1. tetragonal NiRh2Ga3 (P4/mmm, #123): BLYP theoretical energy gap 0.00 eV
2. trigonal AgScP2S6 (P-31c, #163), hydrogen interstitial defect: r2SCAN+rVV10 with HSE06 band edges charge-state transition level (+1/-1) referenced to the VBM 1.58 eV, charge-state transition level (+1/-1) under the CBM 1.38 eV
3. Nb4AlC3 (P63/mmc): r2SCAN+D3 formation enthalpy -0.66 eV atom⁻¹
4. tetragonal CaRh2GaSi (I4mm, #107): r2SCAN meta-GGA frequency of the lowest Γ-point optical mode (negative values denote imaginary frequencies) 155.8 cm^-1
5. zinc-blende gallium monoarsenide, iron interstitial defect: DD-RSH-CAM (remark: further charges may be stable) charge-state transition level (+2/+1) referenced to the VBM 1.09 eV, charge-state transition level (+2/+1) under the CBM 0.44 eV
6. monoclinic MnI2·2H2O (C2/m, #12): r2SCAN+U+rVV10 magnitude of e²qQ/h at the O site 10.1 MHz, highest O NQR frequency 2.85 MHz, main component V_zz of the EFG tensor at H 3.84 ×10²¹ V/m², hydrogen electric field gradient (EFG) asymmetry parameter 0.14, magnitude of e²qQ/h at the H site 0.265 MHz, highest H NQR frequency 0.208 MHz
7. triclinic C8H14F3PS (P-1, #2): r2SCAN+rVV10 conduction-band effective mass at 2° from [01−1] 3.9 m₀, conduction-band effective mass at 16° from [1−1−1] 46 m₀
8. monoclinic Mn4Fe6O15 (C2/c, #15): HSE06 hybrid DFT cell volume per atom 10.1 Å^3/atom
9. trigonal Y2CuGa3 (P3m1, #156): r2SCAN meta-GGA B_0 83 GPa
10. amorphous P13S63Se24: r2SCAN with HSE06's shift (remark: a learned potential made the glass; this method failed a lab check: Tauc gap, between like materials) theoretical optical band gap E_g from the Tauc plot 2.045 eV
11. monoclinic CoNiRhSe4 (Cm, #8): r2SCAN meta-GGA DOS within ~0.2 eV of E_F 0.535 states/eV per atom
12. Zr6CBi (R-3): r2SCAN meta-GGA bare conduction-electron plasma energy E_p 2.26 eV, smallest principal Drude plasma energy ħω_p 2.15 eV, ħω of the lowest plasmon 16.32 eV, total solar absorptance of an opaque surface 45 %, daylight transmittance of a 10 nm film 21 %, hyperbolic bandwidth 0.00 eV
13. monoclinic Zr2Mo3Ge4 (P21/c, #14): r2SCAN meta-GGA formation enthalpy -0.49 eV atom⁻¹
14. Ca3(BO3)P (P63/mmc): r2SCAN meta-GGA formation enthalpy -2.60 eV atom⁻¹
15. tetragonal MgNbGe (P4/nmm, #129): r2SCAN meta-GGA formation enthalpy -0.36 eV atom⁻¹
16. orthorhombic SrLaAuTe2S(011) surface (Cmcm, #63), Au (out of AuTe) termination above Te (out of AuTe) and S: r2SCAN+rVV10 energy of occupied surface states above the valence band maximum 0.41 eV, direction-averaged surface stress (tensile positive) 0.7 N/m